Computed values

Compound, Space group, Case, Theory, Result
Ti₂NbTe₆, C2/m, -, HSE06 hybrid DFT, maximum absolute local magnetic moment on Nb (atomic-sphere integration) 0.51 μB; maximum absolute local magnetic moment on Ti (atomic-sphere integration) 0.14 μB
Rb3La2NdS6, C2/m, -, r²SCAN+rVV10, Rb 4p electron count per atom (filled states) 6.0; band center ε_4p − E_VBM of occupied Rb states -9.78 eV; La 5d electron count per atom (filled states) 1.7; La 4f electron count per atom (filled states) 0.2; band center ε_4f − E_VBM of occupied La states -0.57 eV; Nd 5d electron count per atom (filled states) 1.8
Ga4Sb4P5As3, Pmm2, -, r²SCAN+rVV10, theoretical bandgap energy 0.00 eV
RhF₅ (rhodium(V) fluoride), C2/c, -, r²SCAN+rVV10, valence-band hole effective mass at an angle of 6° to c 4.8 mₑ; hole effective mass along b 12 mₑ; hole effective mass at 6 degrees from the direction perpendicular to the bc plane 24 mₑ
Ti₃Zn₄Al₂, C2/m, -, r2SCAN meta-GGA, avg. Bader vol. (Ti) 12.0 Å^3; avg. Bader vol. (Zn) 18.6 Å^3; avg. Bader vol. (Al) 13.2 Å^3
Sc₂RhB₆, Pbam, "neutral Rh-site vacancy, Rh-rich", r2SCAN meta-GGA, unrelaxed formation energy E_f 2.93 eV; change in total magnetization 0.0 μB
Pd₁₂In₃Sn, P4/mmm, -, r²SCAN+rVV10, density of electronic states g(E) within roughly 0.4 eV on either side of the Fermi level 0.670 states/eV per atom
La₃HgO(110) surface, Imma, -, r2SCAN meta-GGA, vacuum work function 3.12 eV
Hg₃ZrS₂Cl₆, P2₁/c, -, r²SCAN+rVV10, band center ε_3p − E_VBM of occupied Cl states -1.67 eV
CrTa4S8, P63/mmc, -, r2SCAN meta-GGA, "volume dependence of the magnetic moment, ∂ln m/∂ln V 1.47; bulk modulus 81.2 GPa"
BaSn₃Sb₂, C2/m, -, r²SCAN+rVV10, electric field gradient Vzz at Ba 2.24 ×10²¹ V/m²; EFG asymmetry parameter η at the Ba site 0.49; magnitude of the Ba quadrupole coupling constant 12.8 MHz; highest nuclear quadrupole resonance frequency of barium 6.65 MHz
NaCoPO₄ (sodium cobalt(II) phosphate), P2₁/c, -, r²SCAN+U, energy above the convex hull 8 meV per atom; volumetric mass density 3.04 g/cm3
ordered Rb₀.₅K₀.₅Br, R3̄m, -, GW (G0W0@r²SCAN), theoretical minimum direct band gap 7.168 eV
Dy4NiGa12, Im-3m, -, r2SCAN meta-GGA, absorptive part of the interband relative permittivity at 3 eV 18; absorptive part of the interband relative permittivity at 5 eV 7.3
CsKScBiTe₄, P2/m, -, DFT (PBEsol), volume 35.6 Å3/atom
monoclinic silicon monoarsenide, -, -, r²SCAN+rVV10, B/G 1.43; longitudinal sound velocity vL 4.13 km/s; sound velocity vT (shear mode) 2.49 km/s; mean sound velocity vm 2.75 km/s; Debye temperature 288 K; minimum phonon thermal conductivity 0.63 W m-1 K-1